formula; symmetry; theory; result
AlZnHf4O2; P-6m2, No. 187; r2SCAN; unit cell volume (8 atoms) 122.9 Å³
Y2LaO4I; P4/mmm, No. 123; MACE-MPA-0 (machine-learned potential); "cell volume 155.3 Å³; number of atoms in the cell 8"
BaSr3Te2Se2; R-3m; r2SCAN; unit cell volume (hexagonal axes, 24 atoms) 855.8 Å³
KHBrI; Pm, No. 6; LDA; volume of the conventional unit cell (Z = 1) 132.4 Å³
Fe3Pt4Ni; I4/mmm; rVV10; unit cell volume (16 atoms) 227.2 Å³
hexagonal perovskite Nb4Ba5O15; -; HSE06; "unit cell volume 343.4 Å³; number of atoms in the cell 24; volume per atom 14.31 Å³"
La2CuAu3; Fmmm; r2SCAN; "cell volume 1128 Å³; number of atoms in the cell 48"
Al3Hf6CN2; C2/m, No. 12; r2SCAN+D3(BJ); "unit cell volume 377.7 Å³; number of formula units Z 2; volume per atom 15.74 Å³"
La2MnMoO6; P21/c; r2SCAN+U; "unit cell volume 265.4 Å³; number of atoms in the cell 20; volume per atom 13.27 Å³"
rutile ZnF2; -; OFR2; "conventional cell volume 68.94 Å³; number of atoms in the cell 6"
Zn6VHf; P4/mmm, No. 123; PET-MAD-S 1.6 (machine-learned potential); cell volume (Z = 1) 117.4 Å³
Zn2AuBa; R-3m, No. 166; MACE-MPA-0 (machine-learned potential); "volume of the unit cell (hexagonal axes) 311.7 Å³; number of atoms in the cell 12"